Calculated properties

Q: What does r2SCAN give for Cs2PbCl2At2 (I4/mmm) (under uniaxial strain of +1% in the [110] direction)?
A: The lowest q = 0 optical phonon frequency ν_opt (minus sign if imaginary) is 21.31 cm-1, the average ε_∞ is 3.656 and the static refractive index n(0) averaged over directions is 1.912.